| Crystal | Space group | Functional | Curie Weiss temperature [K] |
|---|---|---|---|
| Fr₂MoOF₅ | I4mm | r2SCAN+U | -0.15 |
| FeSnSbO₆ | P4₂nm | r2SCAN+U | -72 |
| LiTl₃Mn₂Cl₈ | P3̄m1 | r2SCAN+U+rVV10 | -11 |
| Ca₂NiF₆ | P4₂/mnm | r2SCAN+U | -0.43 |
| TaCoAu | I4mm | DFT (r2SCAN) | -252 |
| Ba₂Fe(HP₂O₇)(P₂O₇) | P1 | r2SCAN+U | -3.3 |
| CoV2O6 | P21/c | r2SCAN+U | 2.7 |
| RbV(HPO₃)₂ | Cmc2₁ | r2SCAN+U | -2.4 |